r²SCAN+rVV10 with HSE06 band edges run on cubic AgI(100)/cubic CdTe(100) junction, coincidence cell 2 (remark: not checked against measurements) finished: valence-band edge of AgI above that of CdTe = 0.07 eV, conduction-band edge of AgI above that of CdTe = 1.06 eV
r²SCAN+rVV10 with HSE06 band edges run on rhombohedral BaSnF₆(011̄2)/cubic CdS(110) junction finished: valence-band edge of BaSnF₆ above that of CdS = -4.07 eV, conduction-band edge of BaSnF₆ above that of CdS = 1.57 eV
r²SCAN+rVV10 with HSE06 band edges run on Pa-3 RuSe2(100) on F-43m SiC(100) finished: valence-band edge of RuSe₂ above that of SiC = 0.82 eV, conduction-band edge of RuSe₂ above that of SiC = -0.17 eV
r²SCAN+rVV10 with HSE06 band edges run on P-62m CaAgAs(0001) on R-3m BaNiF6(11-20) finished: valence-band edge of CaAgAs above that of BaNiF₆ = 3.83 eV
r²SCAN+rVV10 with HSE06 band edges run on cubic CuCl(110)/tetragonal ZnGeP₂(110) junction (remark: this method missed its lab check) finished: valence-band edge of CuCl above that of ZnGeP₂ = -0.27 eV, conduction-band edge of CuCl above that of ZnGeP₂ = 0.22 eV
r²SCAN+rVV10 run on F-43m CdS(110) on F-43m GaAs(110) finished: valence-band edge of CdS above that of GaAs = -1.23 eV
r²SCAN+rVV10 with HSE06 band edges run on tetragonal LaOBr(001)/cubic Na₂O(110) junction finished: valence-band edge of LaOBr above that of Na₂O = -2.84 eV, conduction-band edge of LaOBr above that of Na₂O = -1.41 eV
r²SCAN+rVV10 with HSE06 band edges run on F-43m AlAs(110) on I4mm Pb2ZrTiO6(110) [perovskite (100)], fit 2 finished: valence-band edge of AlAs above that of Pb₂ZrTiO₆ = 2.34 eV